Calculated properties

Task: estimate the r2SCAN+rVV10 result for C18H34CoN4O14 in P-1.
Answer: stiffness coefficient c$_{24}$ -0.8 GPa, stiffness coefficient c$_{25}$ 1.7 GPa, stiffness coefficient c$_{26}$ -3.9 GPa, stiffness coefficient c$_{34}$ -2.7 GPa, stiffness coefficient c$_{35}$ 5.5 GPa and stiffness coefficient c$_{36}$ -3.5 GPa

Q: What does r2SCAN+U give for Fe$_4$Cu$_2$CaBa$_4$F$_{28}$ in C2, no. 5?
A: The stiffness coefficient c$_{11}$ is 84.9 GPa, the stiffness coefficient c$_{12}$ is 35.5 GPa, the stiffness coefficient c$_{13}$ is 19.6 GPa, the stiffness coefficient c$_{22}$ is 84.5 GPa, the stiffness coefficient c$_{23}$ is 29.9 GPa and the stiffness coefficient c$_{33}$ is 67.0 GPa.

Q: What does DFT (r2SCAN) give for terbium dialuminide in Fd$\bar{3}$m, no. 227?
A: The stiffness coefficient c$_{11}$ is 189 GPa, the stiffness coefficient c$_{12}$ is 34.8 GPa and the stiffness coefficient c$_{44}$ is 58.6 GPa.

Task: estimate the r2SCAN+rVV10 result for C6H8CuIN2 in P21/c (remark: elastically unstable).
Answer: stiffness coefficient c$_{44}$ 0.5 GPa, stiffness coefficient c$_{55}$ 4.7 GPa, stiffness coefficient c$_{66}$ 1.5 GPa, stiffness coefficient c$_{15}$ -0.7 GPa, stiffness coefficient c$_{25}$ -3.5 GPa and stiffness coefficient c$_{35}$ 4.0 GPa

Task: estimate the DFT (r2SCAN) result for Zn$_7$S$_2$O$_{18}$H$_{10}$ in P$\bar{1}$, no. 2.
Answer: stiffness coefficient c$_{11}$ 115 GPa, stiffness coefficient c$_{12}$ 40.7 GPa, stiffness coefficient c$_{13}$ 44.9 GPa, stiffness coefficient c$_{22}$ 99.7 GPa, stiffness coefficient c$_{23}$ 59.5 GPa and stiffness coefficient c$_{33}$ 108 GPa

Task: estimate the DFT (r2SCAN) result for SrNi3Zn2 in P6/mmm.
Answer: stiffness coefficient c$_{11}$ 160 GPa, stiffness coefficient c$_{12}$ 59.1 GPa, stiffness coefficient c$_{13}$ 79.7 GPa, stiffness coefficient c$_{33}$ 202 GPa and stiffness coefficient c$_{44}$ 58.9 GPa

Task: estimate the DFT (r2SCAN) result for the Ca-Y-Au compound CaY$_2$Au in Cmcm, no. 63.
Answer: stiffness coefficient c$_{44}$ 3.9 GPa, stiffness coefficient c$_{55}$ 28.5 GPa and stiffness coefficient c$_{66}$ 25.4 GPa

Task: estimate the r2SCAN+U result for calcium lanthanum molybdenum oxide (Ca$_2$LaMoO$_6$) in P$\bar{1}$, no. 2.
Answer: stiffness coefficient c$_{24}$ -2.5 GPa, stiffness coefficient c$_{25}$ -5.2 GPa, stiffness coefficient c$_{26}$ 4.7 GPa, stiffness coefficient c$_{34}$ -4.2 GPa, stiffness coefficient c$_{35}$ 6.3 GPa and stiffness coefficient c$_{36}$ 1.1 GPa

Q: What does r2SCAN+rVV10 give for Ba$_3$BO$_3$Br$_3$ in P$\bar{1}$, no. 2?
A: The stiffness coefficient c$_{44}$ is 11.3 GPa, the stiffness coefficient c$_{55}$ is 16.9 GPa, the stiffness coefficient c$_{66}$ is 12.2 GPa, the stiffness coefficient c$_{14}$ is -4.4 GPa, the stiffness coefficient c$_{15}$ is 6.2 GPa and the stiffness coefficient c$_{16}$ is -1.1 GPa.

Q: What does r2SCAN+U give for Mn$_4$MgO$_4$F$_6$ in P1, no. 1?
A: The stiffness coefficient c$_{11}$ is 172 GPa, the stiffness coefficient c$_{12}$ is 74.5 GPa, the stiffness coefficient c$_{13}$ is 63.3 GPa, the stiffness coefficient c$_{22}$ is 111 GPa, the stiffness coefficient c$_{23}$ is 70.2 GPa and the stiffness coefficient c$_{33}$ is 193 GPa.

Task: estimate the r2SCAN+rVV10 result for the Cu-Bi compound CuBi in Pmma, no. 51.
Answer: stiffness coefficient c$_{44}$ 2.2 GPa, stiffness coefficient c$_{55}$ 7.8 GPa and stiffness coefficient c$_{66}$ 45.9 GPa

Q: What does DFT (r2SCAN) give for the Rh-Ga-Al compound Rh$_2$GaAl in Fm$\bar{3}$m, no. 225?
A: The stiffness coefficient c$_{11}$ is 329 GPa, the stiffness coefficient c$_{12}$ is 160 GPa and the stiffness coefficient c$_{44}$ is 108 GPa.

Q: What does DFT (r2SCAN) give for the Mg-Pd-Pt compound MgPdPt$_2$ in P4/mmm, no. 123?
A: The stiffness coefficient c$_{11}$ is 242 GPa, the stiffness coefficient c$_{12}$ is 167 GPa, the stiffness coefficient c$_{13}$ is 150 GPa, the stiffness coefficient c$_{33}$ is 230 GPa, the stiffness coefficient c$_{44}$ is 80.4 GPa and the stiffness coefficient c$_{66}$ is 101 GPa.

Task: estimate the DFT (r2SCAN) result for the Sr-La-Pd compound SrLa$_2$Pd$_9$ in R$\bar{3}$m, no. 166.
Answer: stiffness coefficient c$_{11}$ 174 GPa, stiffness coefficient c$_{12}$ 100 GPa, stiffness coefficient c$_{13}$ 80.0 GPa, stiffness coefficient c$_{33}$ 182 GPa, stiffness coefficient c$_{44}$ 27.0 GPa and stiffness coefficient c$_{14}$ 13.4 GPa

Task: estimate the DFT (r2SCAN) result for the Ba-Sr-Ca-Au compound BaSrCaAu$_2$ in C2/m, no. 12.
Answer: stiffness coefficient c$_{44}$ 14.6 GPa, stiffness coefficient c$_{55}$ 12.0 GPa, stiffness coefficient c$_{66}$ 13.2 GPa, stiffness coefficient c$_{15}$ 0.0 GPa, stiffness coefficient c$_{25}$ 1.3 GPa and stiffness coefficient c$_{35}$ -3.1 GPa

Task: estimate the r2SCAN+rVV10 result for C26H22N6 in P-1.
Answer: stiffness coefficient c$_{24}$ -1.2 GPa, stiffness coefficient c$_{25}$ 0.4 GPa, stiffness coefficient c$_{26}$ -3.5 GPa, stiffness coefficient c$_{34}$ -5.3 GPa, stiffness coefficient c$_{35}$ -3.1 GPa and stiffness coefficient c$_{36}$ 1.6 GPa